Computed values

At the r2SCAN level, CoCrGeRu (F-43m) shows a conventional cell volume of 200.6 Å³ and a number of formula units Z of 4.